First-principles data

| formula | space group | system | measured | method | result |
|---|---|---|---|---|---|
| D03 Mg3La | - | - | band gap = 0 eV (a metal, no gap) | HISS | calculated band gap 0.00 eV |
| NbCo4Al | F-43m | uniaxial strain ∥ [001]: -1.5% | - | DFT (r2SCAN) | volume 11.8 Å³ per atom |
| Cd2MnPuO6 | R-3 | - | - | r2SCAN+U | field gradient Vzz (O) 5.25 ×10²¹ V/m²; field gradient's asymmetry (O) 0.93; quadrupole coupling size (O) 3.25 MHz; highest NQR line (O) 0.870 MHz |
| NaGd(SeO4)2 | P-1 | - | - | DFT (r2SCAN) | other spins edge below the valence band top 0.01 eV; other spins edge above the conduction band bottom 0.04 eV |